Calculated properties

formula	space group	system	functional	remark	result
rhombohedral C18H48GeSi3Sn	R3, #146	-	r2SCAN+rVV10	-	energy above the convex hull 72 meV/atom; atomization energy per atom 4.02 eV per atom; mass per unit volume 1.36 g/cm3; SOC-corrected formation energy -0.173 eV per atom
monoclinic Y2SnF8	C2/m, #12	-	r²SCAN	-	band gap pressure coefficient 7.7 meV/GPa; calculated change in band gap per unit volumetric strain -0.71 eV; calculated rate of change of the minimum vertical gap with the natural logarithm of volume -0.21 eV; incompressibility K 91.4 GPa
trigonal MgIn4S7	P-3m1, #164	-	r2SCAN+rVV10	-	energy above the convex hull 48 meV/atom; atomization energy per atom 3.72 eV per atom; mass per unit volume 4.52 g/cm3
triclinic CaY2VO6	P1, #1	-	r2SCAN+U	-	density of states effective mass for electrons 16 mₑ; effective density of states in the conduction band at room temperature 1.5e+21 per cm³; ΔE to next CB (same spin) 0.01 eV; energy separation to the opposite-spin conduction band minimum 0.71 eV; hole effective mass m_h* 11 mₑ; density-of-states mass m_d* for holes 9.9 mₑ
triclinic Cd5S2Se2Te	P1, #1	-	GGA-PBEsol	-	mass per unit volume 6.752 g/cm3; mean nearest-neighbour distance 2.669 Å; unit-cell edge length a 6.959 Å; b 7.891 Å; cell parameter along the c axis 8.932 Å
rhombohedral ZnInGaO4	R3m, #160	interstitial Ag	HSE06	-	E_ZPL (electron capture, initial charge +2) 2.42 eV; d_FC (electron capture, initial charge state +2) 0.98 eV; avg. phonon energy (e⁻ capture at q = +2) 59 meV; lower limit of the Huang-Rhys parameter for electron capture at q = +2 16.6; classical barrier for nonradiative electron capture in the +2 charge state 0.52 eV; luminescence peak if a centre of charge +2 captures an electron radiatively 1.44 eV
monoclinic BaCeI2Br2	C2/c, #15	-	r2SCAN+U	-	number of 5p electrons per iodine atom in filled states 5.5; occupied I 5p band center relative to the valence band maximum -4.52 eV; number of 4p electrons per bromine atom in filled states 5.6; occupied Br 4p band center relative to the valence band maximum -5.40 eV
stannite Ag2CdGeSe4	-	-	HSE06 + spin-orbit coupling	-	carrier concentration n = p in the undoped material at 600 K 4.5e+15 per cm³; carrier concentration n = p in the undoped material at 900 K 1.5e+17 per cm³
tetragonal Bi3O2S3	I4/mmm, #139	-	r2SCAN + spin-orbit coupling	The undoped crystal's own electrons and holes change the coefficient by 10 μV/K or more up to 10¹⁹ per cm³ at 300 K, up to 10²⁰ at 600 K and up to 10²¹ at 900 K, and the second set's often at heavier doping and lower temperature too. Those values, of which some even have their sign reversed, hang on the gap, and on giving electrons and holes the same relaxation time. r2SCAN usually makes a gap too narrow. HSE06 gives these bands a gap of 0.36 eV	thermopower S (undoped, a direction, 300 K) -182 μV K⁻¹; thermopower S (undoped, a direction, 600 K) -104 μV K⁻¹; thermopower S (undoped, a direction, 900 K) -80 μV K⁻¹
tetragonal NdFe2Ge2	I4/mmm, #139	-	r²SCAN	-	L* 73; a* 0.00; b* coordinate in CIELAB colour space 5; chroma in the CIE L*a*b* colour space 5
cubic CoPt3	Pm-3m, #221	-	r²SCAN	-	Co-projected ⟨ω_ph⟩ 173 cm-1; Pt-projected ⟨ω_ph⟩ 124 cm-1
orthorhombic CoB	Pnma, #62	-	Meep, on r2SCAN	-	WGP extinction ratio at 365 nm 22.0 dB; transmission of the wire grid at 365 nm 66 %
orthorhombic CaAgBi	Pnma, #62	-	r2SCAN+rVV10	-	bulk modulus B 52 GPa
monoclinic CaGa6Te10	C2, #5	-	r2SCAN+rVV10	-	energy above the convex hull 0.0 meV/atom; atomization energy per atom 3.24 eV per atom; mass per unit volume 5.32 g/cm3; SOC-corrected formation energy -0.558 eV per atom
Li2SrSnS4	I-42m	at 300 K	r²SCAN	-	lattice heat conductivity 2.4 W m⁻¹ K⁻¹; isotope-pure lattice thermal conductivity (LTC) 2.5 W m⁻¹ K⁻¹; lattice thermal conductivity κ_L for 100 nm grains 1.9 W m⁻¹ K⁻¹; lattice heat diffusivity 1.5 mm²/s; ρc_v 1.66 MJ/(m³ K); heat-capacity-weighted anharmonic phonon linewidth as a percentage of frequency 2.6
gamma-Sr2GeSe4	-	conduction-band electrons	HSE06 + spin-orbit coupling	-	Seebeck coefficient at 600 K and a carrier concentration of 1e+18 cm⁻³ -480 μV K⁻¹; Seebeck coefficient at 600 K and a carrier concentration of 1e+19 cm⁻³ -285 μV K⁻¹; Seebeck coefficient at 600 K and a carrier concentration of 1e+20 cm⁻³ -116 μV K⁻¹
orthorhombic Ga5AlN6	C222, #21	-	PET-OMat-S (machine-learned potential)	-	θ_D from elastic constants 651.5 K
ScRh4CuGa2	P4/mmm	-	r²SCAN	-	elastic shear modulus 85.0 GPa; modulus of elasticity in tension 223 GPa; lateral contraction ratio ν 0.31; mass per unit volume 9.86 g/cm3; incompressibility K 197 GPa; universal anisotropy index A^U 0.17
orthorhombic PbSn2HgSe4	Imma, #74	ordered Imma structure with 46% unlike-atom pairs	GGA-PBEsol	-	energy difference ΔE with respect to the P2/m ordered configuration 0.009 meV/atom
cubic Mn5Al3	Im-3m, #229	-	PBEsol+SOC	-	net spin moment 1.69 Bohr magnetons per atom
orthorhombic CaIr2O6	Pnma, #62	-	r²SCAN	-	elastic constant C44 69.6 GPa; elastic constant C55 110 GPa; elastic constant C66 56.0 GPa
TlSe-type TlInSe2	-	-	strained cells' stresses (r2SCAN+rVV10)	-	longitudinal modulus C_L as entered in AMSET 54 GPa
orthorhombic RbLa2InO5	Pnma, #62	-	r²SCAN	-	enthalpy of formation -2.80 eV per atom
orthorhombic YCuAl	Pnma, #62	-	r²SCAN	-	width of the hyperbolic region 0.00 eV; average imaginary part of the interband relative permittivity (800–2500 nm) 37